Computed values

[r2SCAN+rVV10] cryolite-type sodium yttrium chloride: rms vibrational amplitude of Na in the a direction at 298 K = 0.184 Å, b-axis RMS displacement of Na at 298 K = 0.155 Å, root-mean-square displacement of sodium along the c axis at 298 K = 0.222 Å, rms vibrational amplitude of Y in the a direction at 298 K = 0.130 Å, b-axis RMS displacement of Y at 298 K = 0.120 Å, root-mean-square displacement of yttrium along the c axis at 298 K = 0.131 Å
[r2SCAN with spin–orbit coupling] BaAl4O7 (space group Pnma), holes (remark: The holes are so heavy that they may hop rather than move in bands, which the calculation assumes): peak τ-scaled power factor σS²/τ at 300 K = 7.9 ×10¹⁰ W/(m K² s), peak τ-scaled power factor σS²/τ at 600 K = 12 ×10¹⁰ W/(m K² s), peak τ-scaled power factor σS²/τ at 900 K = 12 ×10¹⁰ W/(m K² s)
[HSE06] dicalcium germanide (Ca₂Ge) (space group Pnma, #62), As_Ge: charge-state transition level (+/0) referenced to the VBM = 0.74 eV, charge-state transition level (+/0) under the CBM = 0.00 eV
[PBEsol] LaTaAs (space group P4/nmm): lowest ω_opt(Γ) (< 0 if imaginary) = 87.83 cm-1